DFT results

Ta$_{2}$Ni/AlN(10-10) | r2SCAN with HSE06 band edges (remark: this method failed its lab check) | n-type SBH: 2.53 eV | p-type SBH: 3.08 eV
Sr$_{3}$Ir$_{2}$In$_{2}$ [Pbcm] | DFT-r2SCAN | intraband plasma frequency: 1.71 eV | v$_{F}$,rms: 2.94 ×10⁵ m/s | interconnect figure of merit ρλ: 52.5 ×10⁻¹⁶ Ω m² | plasma frequency along the direction where it is lowest: 1.51 eV | maximum plasma energy ħω_p: 1.94 eV | ρλ along the most favorable axis: 42.1 ×10⁻¹⁶ Ω m²
Ga$_{5}$AlP$_{4}$As$_{2}$ [P3m1], -2% uniaxial strain parallel to [11-20] | DFT-HSE06 | wavenumber of the lowest-lying optical phonon at the Brillouin zone centre (negative if imaginary): 44.65 cm^-1
high-temperature monoclinic BiPO$_{4}$ | DFT-r2SCAN | electron DOS effective mass: 0.99 m₀ | conduction band effective density of states N$_{c}$ at 300 K: 2.5e+19 per cm³ | energy difference between the first and second conduction bands: 0.45 eV | hole effective mass: 0.89 m₀ | density-of-states mass m$_{d}$* for holes: 1.7 m₀ | valence band effective density of states N$_{v}$ at 300 K: 5.5e+19 per cm³
RbEu(SO$_{4}$)$_{2}$ [C2/c] | DFT-HSE06 | electronic dielectric constant: 2.61 | refr. index: 1.62 | linear birefringence: 0.126 | below-bandgap Fresnel reflectance: 0.055 | electronic polarizability: 14.2 Å³ per formula unit
Al0.6875Ga0.3125Sb/In0.0625Al0.9375As0.375Sb0.625 on InAs(001) | HSE06 + spin-orbit coupling | CBO (In$_{0.0625}$Al$_{0.9375}$As$_{0.375}$Sb$_{0.625}$ relative to Al$_{0.6875}$Ga$_{0.3125}$Sb): -0.194 eV | VBO (Al$_{0.6875}$Ga$_{0.3125}$Sb relative to In$_{0.0625}$Al$_{0.9375}$As$_{0.375}$Sb$_{0.625}$): 0.298 eV | calculated bandgap of Al$_{0.6875}$Ga$_{0.3125}$Sb: 1.298 eV | calculated bandgap of In$_{0.0625}$Al$_{0.9375}$As$_{0.375}$Sb$_{0.625}$: 1.402 eV
SrMg$_{2}$S$_{3}$ [P-3m1], at T = 300 K | DFT-r2SCAN | phonon frequency at 50% of cumulative κ$_{lat}$ (grain size 100 nm): 108 cm^-1 | phonon frequency at 90% of cumulative κ$_{lat}$ (grain size 100 nm): 241 cm^-1
V2W6Mo [P-3m1] | DFT-r2SCAN | intraband plasma frequency: 6.21 eV | v$_{F}$,rms: 7.53 ×10⁵ m/s | interconnect figure of merit ρλ: 10.4 ×10⁻¹⁶ Ω m² | plasma frequency along the direction where it is lowest: 6.16 eV | maximum plasma energy ħω_p: 6.24 eV | ρλ along the most favorable axis: 10.4 ×10⁻¹⁶ Ω m²